Within MACE-MPA-0+D3(BJ) (machine-learned potential), C₂N₂O₆Se₂ (C2/c, no. 15) (remark: doubtful: it relaxed to a cell whose proportions differ from the given one's by over 8%) is found to have a unit cell volume of 779.5 Å³ and a number of formula units Z of 4.
Au₂MgZn (P4/mmm, no. 123) was studied in TM, where its unit cell volume equals 64.42 Å³, its number of formula units Z equals 1 and its volume per atom equals 16.11 Å³.
Na3PtRh3O8 (R-3m) was studied in r2SCAN meta-GGA, where its unit cell volume (hexagonal axes, Z = 3) equals 520.6 Å³ and its volume per atom equals 11.57 Å³.
Within DFT (PBEsol), Cs2KVI6 (Fm-3m) is found to have a unit cell volume (40 atoms) of 1726 Å³.
Al2PAs (P-4m2) was studied in DFT-LDA, where its unit cell volume equals 84.82 Å³ and its number of atoms in the cell equals 4.
4H-S₂Sn was studied in DFT-LDA, where its unit cell volume (Z = 2) equals 129.5 Å³.
Within DFT-LDA, Al₂Ga₃InN₃Sb₃ (P31m, no. 157) is found to have a unit cell volume (12 atoms) of 230.3 Å³.
O₃SiZn (Cm, no. 8) was studied in DFT (PBEsol), where its unit cell volume equals 198.6 Å³ and its number of formula units Z equals 4.
Within r2SCAN meta-GGA, LaNb₇O₁₂ (P2₁/c, no. 14) is found to have a unit cell volume of 997.6 Å³ and a number of atoms in the cell of 80.
Within PET-OMat-S+D3(BJ) (machine-learned potential), AlGa₂In₃N₆ (P3m1, no. 156) is found to have a unit cell volume of 160.7 Å³, a number of atoms in the cell of 12 and a volume per atom of 13.40 Å³.
Within SevenNet-l3i5 (machine-learned potential), Fe₂NdSi₂ (I4/mmm, no. 139) is found to have a unit cell volume (Z = 2) of 157.8 Å³.
Bi₂IO₄Y (P4/mmm, no. 123) was studied in r²SCAN+D4, where its unit cell volume equals 146.2 Å³ and its number of formula units Z equals 1.
Within r2SCAN meta-GGA, Ni2SiP (P21/m) is found to have a unit cell volume of 97.20 Å³ and a number of formula units Z of 2.
Within r²SCAN+rVV10, MgAl2O4 spinel (Fd-3m) is found to have a unit cell volume of 525.8 Å³ and a number of atoms in the cell of 56.
Within rev-vdW-DF2, Hg₃I₂Te₂ (R32, no. 155) is found to have a unit cell volume (hexagonal axes, 21 atoms) of 775.3 Å³.
Within r2SCAN meta-GGA, Pt₂Ta₅V (P4̄m2, no. 115) is found to have a unit cell volume (Z = 1) of 133.8 Å³.
NbAsS (Immm) was studied in HSE06 hybrid DFT, where its unit cell volume (12 atoms) equals 206.2 Å³.
Within r2SCAN meta-GGA, FeGe2 (I4/mcm) is found to have a unit cell volume (12 atoms) of 171.8 Å³.
BeMg₁₅O₁₆ (Cm, no. 8) was studied in r²SCAN0, where its unit cell volume equals 578.6 Å³, its number of formula units Z equals 2 and its volume per atom equals 9.040 Å³.
Within DFT (PBE), AlGa₂O₆Sc (R3, no. 146) is found to have a unit cell volume (hexagonal axes) of 305.5 Å³ and a number of formula units Z of 3.
Within revTPSS, As₆Ir₇Sc₄ (Im3̄m, no. 229) is found to have a unit cell volume of 538.2 Å³, a number of atoms in the cell of 34 and a volume per atom of 15.83 Å³.
rock-salt ScSb (Fm-3m) was studied in MACE-MPA-0 (machine-learned potential), where its unit cell volume equals 204.5 Å³ and its number of formula units Z equals 4.
Within DFT (PBEsol), AlBP₂ (P4̄m2, no. 115) is found to have a unit cell volume of 62.81 Å³, a number of atoms in the cell of 4 and a volume per atom of 15.70 Å³.
Within r2SCAN meta-GGA, CrH₆Rb₃ (Fm3̄m, no. 225) is found to have a unit cell volume (Z = 4) of 688.4 Å³.